First-principles data

Compound	Space group	Case	Method	Azimuthally averaged tensile surface stress [N/m]
ordered CaSe0.5S0.5 (10-17) surface	R-3m, rhombohedral	terminated by half a layer of S over Ca	r2SCAN	0.2
Ti3TaC4	Cmmm	(201) surface, ending in Ti3TaC4 over Ti3TaC4	r2SCAN	3.6
Zr2Nb2C3 (20-1) surface	C2/m, monoclinic	terminated by Zr over C	r2SCAN	-1.3
Rb4Fe2O5 (010) surface	C2/c, monoclinic	terminated by Rb over Rb and 2 O	r²SCAN+U	0.6
Ba2RuO2Se2 (001) surface	C2/m, monoclinic	terminated by BaSe over O	r2SCAN	0.7
La3TiBi5	P63/mcm	(0001) surface, ending in half a plane of TiBi2 over La3Bi3	r²SCAN+rVV10	0.5
EuAu3(CN)6·3H2O (10-10) surface	P6_3/mcm, hexagonal	terminated by half a layer of Au over 2 H	r²SCAN+rVV10	0.0
RuGa3	P42/mnm	(100) surface, ending in half a plane of Ga over RuGa2	r2SCAN	1.3
LaPdP (0001) surface	P6_3/mmc, hexagonal	terminated by half a layer of La over PdP	r2SCAN	0.6
UTeS (101) surface	Pnma, orthorhombic	terminated by Te over U	r2SCAN	0.6
WMn2B4 (011) surface	Immm, orthorhombic	terminated by B over B and Mn	r2SCAN	1.3
YZr3N4	Cmmm	(201) surface, ending in YZr3N4 over YZr3N4	r2SCAN	3.4
tantalum digermanide (10-10) surface	P6_222, hexagonal	terminated by half a layer of Ta over 2 Ge	r2SCAN	1.2
tellurium (11-20) surface	R-3, rhombohedral	terminated by Te over Te and Te	r²SCAN+rVV10	0.1
thallium tetrafluoroborate (101) surface	Pnma, orthorhombic	terminated by Tl over 2 F	r2SCAN	0.2
MnPt2Cu (111) surface	P4/mmm, tetragonal	terminated by MnPt2Cu over MnPt2Cu	r2SCAN	2.4
Sc2Zr3C4 (101) surface	C2/m, monoclinic	terminated by Sc2Zr3C4 over Sc2Zr3C4	r2SCAN	2.2
Sc4RhPt2Zn (01-12) surface	R-3m, rhombohedral	terminated by half a layer of Pt over 2 Sc	r2SCAN	2.3
La3Cu2Al3 (100) surface	Cmcm, orthorhombic	terminated by La3Cu2Al3 over La3Cu2Al3	r2SCAN	1.8
MgCdTe2	Pmc21	(110) surface, ending in MgCdTe2 over MgCdTe2	r²SCAN+rVV10	0.2
orthorhombic CaNbO3 (100) surface	-	terminated by 2 O over Ca	r2SCAN	0.8
wurtzite-stannite Cu2MgSiS4 (120) surface	-	terminated by CuS over Mg, S and S	r2SCAN	0.0
Ba2NH	R-3m	(10-14) surface, ending in Ba over NH	r2SCAN	0.8
Y3Ni4Al2	C2/m	(001) surface, ending in Y over Ni	r2SCAN	1.0